{"formula": "WSe2/MoxW1−xTe2 (x = 0.25) heterobilayer", "xc": "HSE06 with r²SCAN's spin-orbit shift", "computed E_g(Mo0.25W0.75Te2) [eV]": 1.22, "computed E_g(WSe2) [eV]": 1.72}
{"formula": "BN/GeH heterobilayer", "xc": "HSE06 with r²SCAN's spin-orbit shift", "computed E_g(GeH) [eV]": 1.95, "computed E_g(BN) [eV]": 5.65}
{"formula": "MoxW1−xSe2 (x = 0.25)/ZrNI heterobilayer", "xc": "HSE06 with r²SCAN's spin-orbit shift", "computed E_g(ZrNI) [eV]": 1.17, "computed E_g(Mo0.25W0.75Se2) [eV]": 1.74}
{"formula": "CdPSe3 on WTe2", "xc": "HSE06 with r²SCAN's spin-orbit shift", "computed E_g(WTe2) [eV]": 1.139, "computed E_g(CdPSe3) [eV]": 2.368}
{"formula": "CaI2/MoS2 heterobilayer", "xc": "HSE06 with r²SCAN's spin-orbit shift", "computed E_g(MoS2) [eV]": 2.07, "computed E_g(CaI2) [eV]": 4.65}
{"formula": "YOI/PtSeS heterobilayer", "xc": "HSE06 with r²SCAN's spin-orbit shift", "computed E_g(PtSeS) [eV]": 2.11, "computed E_g(YOI) [eV]": 4.44}
{"formula": "PtTeS/MoSSe heterobilayer", "xc": "HSE06 with r²SCAN's spin-orbit shift", "computed E_g(MoSSe) [eV]": 1.94, "computed E_g(PtTeS) [eV]": 1.23}
{"formula": "HfS3/SnS heterobilayer", "xc": "HSE06 with r²SCAN's spin-orbit shift", "computed E_g(SnS) [eV]": 2.13, "computed E_g(HfS3) [eV]": 1.94}